Computed values

- SrSb2Se4 in Cmcm, No. 63: r²SCAN+rVV10 magnitude of CQ(Sb) 58.2 MHz, highest ν_NQR(Sb) 17.4 MHz
- ordered CdS0.5Se0.25Te0.25 in I-42m, No. 121: vdW-DF-C09 calculated direct gap Eg,dir 0.691 eV